ordered Cd₀.₅Zn₀.₅As in Pca2₁, No. 29
functional: r2SCAN meta-GGA
unit-cell volume (16 atoms): 347.8 Å³

GeSi5C6 in Pmm2
functional: PET-OMAD-S (machine-learned potential)
cell volume: 127.1 Å³
number of atoms in the cell: 12
volume per atom: 10.59 Å³

tin(II) chloride fluoride (SnClF) in Pnma, No. 62
functional: r2SCAN meta-GGA
unit cell volume: 280.3 Å³
number of formula units Z: 4

AlAs₂Ga in P1, No. 1
functional: PET-OMAD-S (machine-learned potential)
volume of the conventional unit cell: 182.6 Å³
number of formula units Z: 2
volume per atom: 22.83 Å³